At the PBEsol level, hcp hafnium (P63/mmc, no. 194) (under 2 GPa) (remark: without LO-TO splitting) shows a highest-frequency Γ mode without LO–TO splitting of 111 cm-1.
At the PBEsol level, zinc silicon nitride (R3m, no. 160) (-2.25% strain applied along the [11-20] axis) (remark: without LO-TO splitting) shows a highest-frequency Γ mode without LO–TO splitting of 1007 cm-1.
At the PBEsol level, cubic niobium carbide (+1.2% strain applied along the [110] axis) (remark: without LO-TO splitting) shows a highest-frequency Γ mode without LO–TO splitting of 546 cm-1. In the lab, unstrained NbC (Fm-3m) shows a zone-centre TO phonon of 17 THz (zone-centre optical mode, TO and LO not distinguished).
At the LDA level, LiBeSb (P4/nmm, no. 129) (remark: without LO-TO splitting) shows a highest-frequency Γ mode without LO–TO splitting of 496 cm-1.
At the PET-OMat-S (machine-learned potential) level, AlVC2 (R-3m, no. 166) (remark: without LO-TO splitting) shows a highest-frequency Γ mode without LO–TO splitting of 769 cm-1.
According to PBEsol, CaBe2As2 (P-3m1, no. 164) (remark: without LO-TO splitting) has a highest-frequency Γ mode without LO–TO splitting of 470 cm-1.
At the r2SCAN level, potassium tetrafluoroaluminate (Amm2, no. 38) (remark: without LO-TO splitting) shows a highest-frequency Γ mode without LO–TO splitting of 698 cm-1.
At the LDA level, cubic strontium fluoride (Fm-3m, no. 225) (remark: without LO-TO splitting) shows a highest-frequency Γ mode without LO–TO splitting of 303 cm-1. Experimentally, it has a highest zone-centre phonon of 383 cm⁻¹ (fluorite, 300 K).